Simulation summary

[DFT-r2SCAN] cubic antiperovskite Ba3SnO: conventional cell volume = 163.1 Å³, number of formula units Z = 1